formula; symmetry; case; lab value; method; remark; result
monoclinic HfO2; P21/c; Sc on Hf's site next to Sr on Hf's site; -; r2SCAN meta-GGA; the host may rearrange around Sc_Hf–Sr_Hf(-1); metastable (-/2-) level relative to the valence band maximum 0.74 eV
Sn₃LiSe₄; No. 139; -; -; linear response in PBEsol; -; electron-phonon mass enhancement parameter λ 0.88
Ga₄Ni₅La₂; No. 69; -; -; r2SCAN meta-GGA; -; E_form -0.50 eV per atom
NiSmSi₂; No. 63; -; -; r2SCAN meta-GGA; -; "electric field gradient Vzz at Ni -0.75 ×10²¹ V/m²; ηQ(Ni) 0.49; magnitude of the Ni quadrupole coupling constant 2.95 MHz; highest Ni NQR frequency 1.53 MHz"
SnMgPAs; No. 24; -; -; DFT-LDA; -; volume 25.5 A^3/atom
L12 PtFe₃; No. 221; -; ordered moment = 2.7 μB (ordered fcc, for Fe), ordered moment = 0.5 μB (Cu3Au type, for Pt, 4.2 K, atomically ordered); r²SCAN+rVV10; -; "spin contribution to the Fe magnetic moment 3.10 Bohr magnetons; spin contribution to the Pt magnetic moment 0.39 Bohr magnetons"
Ga2AlNAs2; P3m1; -; -; PET-OMAD-S (machine-learned potential); -; lowest zone-center optical phonon frequency (negative if imaginary) 55.01 cm^-1
amorphous AlN; -; interstitial N; -; HSE06 hybrid DFT; "this method failed its lab check in oxides; a learned potential made the glass"; "standard deviation over sites of the +1/0 transition level above the valence band edge 0.24 eV; standard deviation over sites of the 0/-1 transition level above the valence band edge 0.28 eV; standard deviation over sites of the -1/-2 transition level above the valence band edge 0.70 eV; standard deviation over sites of the -2/-3 transition level above the valence band edge 0.44 eV; standard deviation over sites of the +1/-1 transition level above the valence band edge 0.22 eV; standard deviation over sites of the -1/-3 transition level above the valence band edge 0.50 eV"
Sc4InS2; Cmcm; -; -; r2SCAN meta-GGA; -; E_form -1.42 eV per atom
SnAu₃Sr₂; No. 44; -; -; r2SCAN meta-GGA; -; product of resistivity and electron mean free path along the least favourable axis 23.4 ×10⁻¹⁶ Ω m²
Ni₃CoSi₄; No. 11; single rhodium impurity atom; -; r2SCAN meta-GGA; "it replaces Co; with a chemical potential of -0.64 eV for the replaced atom"; enthalpy of dissolution of the solute from its elemental form -1.32 eV
Pt₃Ni₅; No. 65; (221) slab, Pt3Ni5-terminated, with Pt3Ni5 beneath; -; r2SCAN meta-GGA; -; "shift of the outer Pt atoms toward the vacuum, relative to the slab midplane 0.01 Å; shift of the outer Ni atoms toward the vacuum, relative to the slab midplane -0.04 Å"
Pt₃Pd₄Mo; No. 59; -; -; r2SCAN meta-GGA; -; "intensity reflection coefficient at 450 nm 72 %; intensity reflection coefficient at 550 nm 74 %; intensity reflection coefficient at 633 nm 75 %; intensity reflection coefficient at 650 nm 75 %"
Y2ZnAs; Amm2; -; -; r2SCAN meta-GGA; -; bulk modulus K 78 GPa
rhombohedral LaAlO₃(011̄2)/cubic SrTiO₃(100) interface, lattice match 3; -; -; the interface of SrTiO3 with LaAlO3: valence band offset = 0.35 eV (SrTiO3's edge is the higher, LaAlO3 film grown by molecular beam epitaxy on SrTiO3, core-level photoemission); HSE06 hybrid DFT; this method missed its lab check; "VBM of LaAlO₃ relative to SrTiO₃ 0.47 eV; CBM of LaAlO₃ relative to SrTiO₃ 2.39 eV"
CsInBr3; P-1; -; -; r²SCAN+rVV10; -; bulk modulus K 10 GPa